First-principles data

crystal; symmetry; functional; result
Ga2P2Se3Te3; P2/m; r²SCAN+D3(BJ); "cell volume 235.4 Å³; number of formula units Z 1; volume per atom 23.54 Å³"
RbCd3HgAs3; Pmm2; PBE; "unit cell volume 225.6 Å³; number of atoms in the cell 8"
Sn7Pb; P-43m; revTPSS; volume of the conventional unit cell (8 atoms) 288.8 Å³
PbSnGe2Te4; Cm; r²SCAN+rVV10; "unit cell volume 481.6 Å³; number of atoms in the cell 16; volume per atom 30.10 Å³"
MgNb2O6; P-31m; r2SCAN; conventional cell volume (9 atoms) 104.7 Å³
ScSiS3; R-3; r²SCAN+rVV10; "cell volume V (hexagonal axes) 634.5 Å³; number of formula units Z 6; volume per atom 21.15 Å³"
BiCmBr6; Amm2; r²SCAN+rVV10; unit cell volume (16 atoms) 470.6 Å³
Cu3Si4; I4/mmm; r2SCAN; unit cell volume (14 atoms) 188.8 Å³